Computed values

Compound  Space group  Theory  Remark  Net moment per formula unit [μB]
Zr₂BS MAX phase  -  r2SCAN meta-GGA  -  0.00
GdFe₄Ga₂Al₆  Immm, #71  r2SCAN meta-GGA  -  0.08
NaRh₂O₄H  P-3m1, #164  DFT (PBEsol)  -  0.00
ScAu₂CrO₄  P-3m1, #164  DFT (PBE)  another spin order may be lower  3.00
Sc₂MnPdC  P4/mmm, #123  r2SCAN meta-GGA  -  0.00
CuAgIrBr₆  R3, #146  optB88-vdW  doubtful: the smearing may have much effect on the result; another spin order may be lower  0.87
UTc₂Ni  I4/mmm, #139  r2SCAN meta-GGA  the magnetic order is undecided  0.00
NiMn₂SnO₆  R3, #146  MS2  another spin order may be lower  6.0
PbZn₁₉Sn₂S₁₉  P3m1, #156  r2SCAN meta-GGA  -  0.00
CrVO3  R3c  r2SCAN meta-GGA  doubtful: two programs disagree under PBEsol; other calculations of this phase find no net moment  5.0
Ho3CO2  C2/c  r2SCAN meta-GGA  4f moments left out  0.00
YB  Cmcm  r2SCAN meta-GGA  -  0.00